{"formula": "FeMnZr", "sg": "Imma", "xc": "r²SCAN", "net magnetic moment [μB/formula unit]": 3.61}
{"formula": "AlBiFe₂O₆", "sg": "R3", "xc": "GGA-PBEsol", "magnetic moment [μB per formula unit]": 0.00}
{"formula": "MgO₆SnSr₂", "sg": "Fm3̄m", "xc": "r²SCAN", "net magnetic moment [μB per formula unit]": 2.0}
{"formula": "CdHoMnO₆Sc", "sg": "Pc", "xc": "r²SCAN+U", "remark": "4f moments left out", "magnetic moment [μB per formula unit]": 0.00}
{"formula": "KAlH4", "sg": "Cmcm", "xc": "r²SCAN", "magnetic moment [μB per formula unit]": 0.00}
{"formula": "C15 NaPt2", "sg": "Fd-3m", "xc": "GGA-PBE", "total magnetic moment [μB per formula unit]": 0.00}
{"formula": "Fe5CoZn2", "sg": "Pbam", "xc": "LAK", "remark": "another spin order may be lower", "magnetic moment per formula unit [μB]": 14.83}
{"formula": "MnS₂ (manganese disulfide)", "sg": "P3̄m1", "xc": "rev-vdW-DF2", "remark": "other calculations of this phase find no net moment", "total magnetic moment [μB per formula unit]": 2.81}
{"formula": "B₂Re₅V", "sg": "Amm2", "xc": "r²SCAN", "total magnetic moment [μB/formula unit]": 0.00}
{"formula": "Al₂O₃ (alumina)", "sg": "R3m", "xc": "HSE06", "total spin moment per formula unit [μB]": 0.00}
{"formula": "Ba₂CaCoCr₂F₁₄", "sg": "C2/c", "xc": "r²SCAN+U", "remark": "the magnetic order is undecided", "total spin moment [μB/formula unit]": 3.0}
{"formula": "S₃SeSnV", "sg": "P3m1", "xc": "PBE+D3(BJ)", "remark": "another spin order may be lower", "net moment [μB/formula unit]": 1.06}
{"formula": "PdCuZn", "sg": "P4mm", "xc": "r²SCAN", "net moment [μB/formula unit]": 0.00}
{"formula": "O₇SnTh₃", "sg": "P4/nmm", "xc": "r²SCAN", "magnetic moment [μB per formula unit]": 0.00}
{"formula": "O₄TiV", "sg": "Pmn2₁", "xc": "PBEsol+U", "total magnetic moment per formula unit [μB]": 1.00}
{"formula": "Ba3SrTi2Re2O12", "sg": "P4/mmm", "xc": "r²SCAN", "magnetic moment [μB/formula unit]": 0.00}